[r2SCAN + SOC] tetragonal Ba2InWO6 (space group I4/mmm): magnetocrystalline anisotropy energy per unit volume = -7.20 MJ/m³, MAE = -6.4 meV per magnetic atom
[r2SCAN + SOC] rhombohedral Ta2Cr3Mn (space group R-3m): magnetocrystalline anisotropy energy per unit volume = -7.08 MJ/m³, MAE = -3.6 meV per magnetic atom
[r2SCAN + SOC] triclinic Ca2MnTaO6 (space group P-1): magnetocrystalline anisotropy energy per unit volume = 1.32 MJ/m³, MAE = 0.97 meV per magnetic atom
[r2SCAN + SOC] tetragonal Ir2FeAl (space group P4/mmm): magnetocrystalline anisotropy energy per unit volume = 2.79 MJ/m³, MAE = 0.94 meV per magnetic atom
[r2SCAN + SOC] orthorhombic Fe3CoPt4 (space group Pmma): magnetocrystalline anisotropy energy per unit volume = 0.85 MJ/m³, MAE = 0.15 meV per magnetic atom, magnetic anisotropy field HK = 1.5 T, magnetic hardness parameter κ = 0.75, upper limit of the energy product = 381 kJ/m³, net spin magnetization = 1.38 T
[r2SCAN + SOC] trigonal Ba3Fe2HfO8 (space group P-3m1): magnetocrystalline anisotropy energy per unit volume = -0.16 MJ/m³, MAE = -0.11 meV per magnetic atom
[r2SCAN + SOC] Ni15RhGe4 (space group P4/mmm): magnetocrystalline anisotropy energy per unit volume = -0.50 MJ/m³, MAE = -0.12 meV per magnetic atom, net spin magnetization = 0.28 T
[r2SCAN + SOC] orthorhombic iron platinum (space group Pmma): magnetocrystalline anisotropy energy per unit volume = 3.46 MJ/m³, MAE = 0.60 meV per magnetic atom, magnetic anisotropy field HK = 5.8 T, magnetic hardness parameter κ = 1.38, upper limit of the energy product = 453 kJ/m³, net spin magnetization = 1.51 T [measured: FePt (L1_0, P4/mmm): saturation magnetisation 1.433 T; FePt (P4/mmm): magnetic anisotropy constant 6.6 MJ/m³ (298 K)]
[r2SCAN + SOC] monoclinic Na3LiZnRuO6 (space group C2): magnetocrystalline anisotropy energy per unit volume = 1.57 MJ/m³, MAE = 1.2 meV per magnetic atom
[r2SCAN + SOC] rhombohedral Tl2Nb6VCl18 (space group R-3): magnetocrystalline anisotropy energy per unit volume = -0.0023 MJ/m³, MAE = -0.0091 meV per magnetic atom, net spin magnetization = 0.06 T
[r2SCAN + SOC] orthorhombic Co3Ir (space group Pmmn): magnetocrystalline anisotropy energy per unit volume = 1.33 MJ/m³, MAE = 0.13 meV per magnetic atom, magnetic hardness parameter κ = 0.81, upper limit of the energy product = 508 kJ/m³, net spin magnetization = 1.60 T
[r2SCAN + SOC] tetragonal HfNi12Ga3 (space group P4/mmm): magnetocrystalline anisotropy energy per unit volume = -0.082 MJ/m³, net spin magnetization = 0.17 T
[r2SCAN + SOC] monoclinic C12H8FeMoN2O4 (space group P21/m): magnetocrystalline anisotropy energy per unit volume = 0.56 MJ/m³, MAE = 0.99 meV per magnetic atom, net spin magnetization = 0.16 T
[r2SCAN + SOC] cubic La12Co6Ag (space group Im-3): magnetocrystalline anisotropy energy per unit volume = 0.13 MJ/m³, MAE = 0.070 meV per magnetic atom
[r2SCAN + SOC] YVO3 (space group Imma): magnetocrystalline anisotropy energy per unit volume = 0.080 MJ/m³, MAE = 0.028 meV per magnetic atom
[r2SCAN + SOC] CoNi4Ir2 (space group C2/m): magnetocrystalline anisotropy energy per unit volume = 11.6 MJ/m³, MAE = 1.2 meV per magnetic atom, magnetic anisotropy field HK = 33 T, magnetic hardness parameter κ = 4.27, upper limit of the energy product = 159 kJ/m³, net spin magnetization = 0.89 T
[r2SCAN + SOC] trigonal RaMnO2 (space group P3121): magnetocrystalline anisotropy energy per unit volume = 0.12 MJ/m³, MAE = 0.054 meV per magnetic atom
[r2SCAN + SOC] TiV2Al (space group P4/mmm): magnetocrystalline anisotropy energy per unit volume = 0.17 MJ/m³, MAE = 0.032 meV per magnetic atom
[r2SCAN + SOC] orthorhombic Fe5B6 (space group Cmmm): magnetocrystalline anisotropy energy per unit volume = 0.43 MJ/m³, MAE = 0.047 meV per magnetic atom, magnetic anisotropy field HK = 0.89 T, magnetic hardness parameter κ = 0.60, upper limit of the energy product = 301 kJ/m³, net spin magnetization = 1.23 T
[r2SCAN + SOC] tetragonal CoRhGe (space group P4/nmm): magnetocrystalline anisotropy energy per unit volume = 0.22 MJ/m³, MAE = 0.054 meV per magnetic atom, magnetic anisotropy field HK = 1.1 T, magnetic hardness parameter κ = 1.05, upper limit of the energy product = 50 kJ/m³, net spin magnetization = 0.50 T
[r2SCAN + SOC] tetragonal Ba2CuN2 (space group I4/mmm): magnetocrystalline anisotropy energy per unit volume = -1.09 MJ/m³, MAE = -0.73 meV per magnetic atom, net spin magnetization = 0.11 T
[r2SCAN + SOC] orthorhombic ScFeRu (space group Imma): magnetocrystalline anisotropy energy per unit volume = 1.38 MJ/m³, MAE = 0.40 meV per magnetic atom, magnetic anisotropy field HK = 5.5 T, magnetic hardness parameter κ = 2.09, upper limit of the energy product = 79 kJ/m³, net spin magnetization = 0.63 T
[r2SCAN + SOC] tetragonal Zr2Co2In (space group P4/mbm): magnetocrystalline anisotropy energy per unit volume = -0.59 MJ/m³, MAE = -0.16 meV per magnetic atom
[r2SCAN + SOC] BaAcMnS4 (space group Cmcm): magnetocrystalline anisotropy energy per unit volume = 0.061 MJ/m³, MAE = 0.065 meV per magnetic atom, magnetic anisotropy field HK = 0.56 T, magnetic hardness parameter κ = 1.02, upper limit of the energy product = 15 kJ/m³, net spin magnetization = 0.27 T
[r2SCAN + SOC] tetragonal CrCo2Ru (space group P4/mmm): magnetocrystalline anisotropy energy per unit volume = -2.38 MJ/m³, MAE = -0.24 meV per magnetic atom, net spin magnetization = 0.37 T
[r2SCAN + SOC] Zr2Ni15Zn2 (space group R-3m): magnetocrystalline anisotropy energy per unit volume = 0.19 MJ/m³, MAE = 0.018 meV per magnetic atom, magnetic anisotropy field HK = 1.9 T, magnetic hardness parameter κ = 1.98, upper limit of the energy product = 12 kJ/m³, net spin magnetization = 0.25 T
[r2SCAN + SOC] monoclinic W2Fe3Ir4 (space group C2/m): magnetocrystalline anisotropy energy per unit volume = 2.53 MJ/m³, MAE = 0.66 meV per magnetic atom, magnetic anisotropy field HK = 8.3 T, magnetic hardness parameter κ = 2.32, upper limit of the energy product = 118 kJ/m³, net spin magnetization = 0.77 T
[r2SCAN + SOC] monoclinic BaMn(PO4)2 (space group C2/m): magnetocrystalline anisotropy energy per unit volume = 0.046 MJ/m³, MAE = 0.045 meV per magnetic atom
[r2SCAN + SOC] C8H10Br2MnN4O2 (space group C2/c): magnetocrystalline anisotropy energy per unit volume = 0.095 MJ/m³, MAE = 0.18 meV per magnetic atom
[r2SCAN + SOC] tetragonal V3Mo2Pd (space group P4/mmm): magnetocrystalline anisotropy energy per unit volume = -0.21 MJ/m³, MAE = -0.055 meV per magnetic atom
[r2SCAN + SOC] MnNi5Pt6 (space group Cmmm): magnetocrystalline anisotropy energy per unit volume = 2.17 MJ/m³, MAE = 0.36 meV per magnetic atom, magnetic anisotropy field HK = 7.1 T, magnetic hardness parameter κ = 2.15, upper limit of the energy product = 118 kJ/m³, net spin magnetization = 0.77 T
[r2SCAN + SOC] monoclinic Y3Ag4MnS8 (space group C2/m): magnetocrystalline anisotropy energy per unit volume = 0.15 MJ/m³, MAE = 0.32 meV per magnetic atom, net spin magnetization = 0.14 T